At the r2SCAN+D3(BJ) level, Li2ZrI6 in R-3, rhombohedral shows a volume of the unit cell (hexagonal axes, 27 atoms) of 921.9 Å³.

According to DFT (r2SCAN), TiW2B4 in Pmma, orthorhombic has a volume of the conventional unit cell of 133.6 Å³ and a number of atoms in the cell of 14.